DFT results

According to r2SCAN+rVV10, monoclinic HfZrO4(001) [ferroelectric hafnia (100)]/orthorhombic RuAl2(101) has a W_sep of 1.63 J/m^2, a minimum distance across the interface d_min of 1.82 Å and an interfacial dipole shift of -0.44 eV.
At the r2SCAN+rVV10 level, Pm-3m Ti3AlC(100) on Cmcm NbB(010) shows a W_sep of 4.49 J/m^2, a minimum distance across the interface d_min of 2.23 Å and a ΔΦ (Ti3AlC relative to NbB) of 0.313 eV.
At the r2SCAN+rVV10 level, cubic Pd16S7(110)/cubic Rh(110) shows a W_sep of 3.53 J/m^2, a minimum distance across the interface d_min of 2.28 Å and a ΔΦ (Pd16S7 relative to Rh) of 0.344 eV.
At the r2SCAN+rVV10 level, I4/mmm Y2BiO2(103) on R-3m KYS2(10-14) (remark: this method failed a lab check: work of separation) shows a W_sep of 1.16 J/m^2.
At the r2SCAN+rVV10 level, Pn-3m SiC2N4(110) on F-43m ScPdSb(110) shows a W_sep of 0.49 J/m^2, a minimum distance across the interface d_min of 2.23 Å and an interfacial dipole shift of 1.41 eV.
At the r2SCAN+rVV10 level, cubic TiN(100)/cubic LaPd3(100) shows a W_sep of 2.67 J/m^2, a minimum distance across the interface d_min of 2.18 Å and a ΔΦ (TiN relative to LaPd3) of -2.09 eV.
At the r2SCAN+rVV10 level, orthorhombic SrHfO3(001)/cubic ThO2(110) shows a W_sep of 1.38 J/m^2, a minimum distance across the interface d_min of 2.37 Å and an interfacial dipole shift of 1.45 eV.
At the r2SCAN+rVV10 level, cubic Nb3Al2C(100)/cubic MgPd(100) shows a W_sep of 4.21 J/m^2, a minimum distance across the interface d_min of 2.07 Å and a ΔΦ (Nb3Al2C relative to MgPd) of -0.44 eV.
According to r2SCAN+rVV10, I4/mmm Ba2HfS4(001) on F-43m GaAs(100) has a W_sep of 0.57 J/m^2, a minimum distance across the interface d_min of 2.37 Å and an interfacial dipole shift of -1.91 eV.
At the r2SCAN+rVV10 level, hexagonal Hf(0001)/cubic Ag(111) shows a W_sep of 2.99 J/m^2, a minimum distance across the interface d_min of 2.71 Å and a ΔΦ (Hf relative to Ag) of 0.0341 eV.
At the r2SCAN+rVV10 level, cubic Pt(111)/rhombohedral GaF3(0001) (remark: this method failed a lab check: work of separation) shows a W_sep of 0.971 J/m^2.
At the r2SCAN+rVV10 level, P63/mmc Zn(0001) on F-43m BeS(110), fit 3 (remark: this method failed a lab check: work of separation) shows a W_sep of 0.300 J/m^2.
At the r2SCAN+rVV10 level, monoclinic V2O5(001)/rhombohedral ScCl3(0001) shows a W_sep of 0.148 J/m^2, a minimum distance across the interface d_min of 3.12 Å and an interfacial dipole shift of 0.0109 eV.
At the r2SCAN+rVV10 level, orthorhombic BaMgF4(010)/hexagonal WS2(0001) shows a W_sep of 0.311 J/m^2, a minimum distance across the interface d_min of 2.95 Å and an interfacial dipole shift of -0.210 eV.
According to r2SCAN+rVV10, orthorhombic Ag3Sn(100)/cubic K2S(111) (remark: this method failed a lab check: work of separation) has a W_sep of 0.382 J/m^2.
According to r2SCAN+rVV10, P4/mmm SrNb4O6(001) on Fm-3m BaO(100) (remark: this method failed a lab check: work of separation) has a W_sep of 1.26 J/m^2.
Measurements on Ni on TiO2 find a work of adhesion of 1.76 J/m² (liquid metal, sessile drop). At the r2SCAN+rVV10 level, Ni(001) on TiO2(110) (brookite structure) (remark: this method failed a lab check: a work of adhesion's change between two substrates) shows a W_sep of 1.56 J/m^2, a work of adhesion Wad (at most 2γ_metal) of 1.56 J/m^2 and a wetting angle of 118 deg.
According to r2SCAN+rVV10, Pnma Ni2Ge(001) on P2/c InTaO4(110) (remark: this method failed a lab check: work of separation) has a W_sep of 1.85 J/m^2.
At the r2SCAN+rVV10 level, cubic BP(111)B/rhombohedral MoS2(0001) shows a W_sep of 0.46 J/m^2, a minimum distance across the interface d_min of 3.28 Å and an interfacial dipole shift of 0.22 eV.
According to r2SCAN+rVV10, tetragonal MgSiAs2(001)/tetragonal CdSnP2(100) has a W_sep of 2.48 J/m^2 and a closest atomic contact across the interface of 2.20 Å.
According to r2SCAN+rVV10, Fm-3m NaBr(100) on Fm-3m LaP(100) has a W_sep of 0.800 J/m^2, a minimum distance across the interface d_min of 2.96 Å and an interfacial dipole shift of -0.366 eV.
According to r2SCAN+rVV10, rhombohedral LaAlO3(10-14)/orthorhombic LaGaO3(001) has a W_sep of 3.53 J/m^2, a minimum distance across the interface d_min of 1.90 Å and an interfacial dipole shift of -0.144 eV.
According to r2SCAN+rVV10, Fm-3m NaCl(100) on Pbam Ca2SnO4(010), fit 2 has a W_sep of 0.610 J/m^2, a minimum distance across the interface d_min of 2.24 Å and an interfacial dipole shift of 0.655 eV.
According to r2SCAN+rVV10, I4/mmm WSi2(001) on P63/mmc Re(10-10) has a W_sep of 4.91 J/m^2, a minimum distance across the interface d_min of 2.30 Å and a ΔΦ (WSi2 relative to Re) of -0.17 eV.